Computed values

praseodymium oxychloride (PrOCl) (space group P4/nmm, #129) / SevenNet-0 (machine-learned potential) / cell volume (6 atoms): 116.4 Å³
LaPdGe (space group I41md) / HSE12s / cell volume: 277.9 Å³ / number of formula units Z: 4
magnesium tetraphosphide (MgP4) (space group P41212, #92) / r2SCAN+rVV10 / cell volume (20 atoms): 388.4 Å³
NaGeP (space group R3m) / r2SCAN / cell volume (hexagonal axes, 9 atoms): 196.9 Å³ / volume per atom: 21.88 Å³
CsAg3F9 (space group P6/mmm, #191) / r2SCAN / cell volume: 224.8 Å³ / number of formula units Z: 1 / volume per atom: 17.29 Å³
α-cristobalite silica / MACE-MPA-0 (machine-learned potential) / cell volume: 186.1 Å³ / number of formula units Z: 4
Rb2Cd(CO3)2 (space group R-3m, #166) / r2SCAN / cell volume (hexagonal axes, Z = 3): 471.6 Å³ / volume per atom: 14.29 Å³
CuMgCrTe3 (space group C2/m, #12) / r2SCAN+rVV10 / cell volume (Z = 4): 582.5 Å³ / volume per atom: 24.27 Å³
Ga4NP3 (space group P3m1) / r2SCAN / cell volume: 143.7 Å³ / number of atoms in the cell: 8
CuAu-ordered InGaSb2 / SevenNet-0 (machine-learned potential) / cell volume: 133.1 Å³ / number of formula units Z: 1
D022 TaPd3 (space group I4/mmm) / r2SCAN / cell volume (Z = 2): 121.4 Å³ / volume per atom: 15.18 Å³
Li2Sr2AsP (space group Pmc21) / r2SCAN / cell volume: 270.5 Å³ / number of formula units Z: 2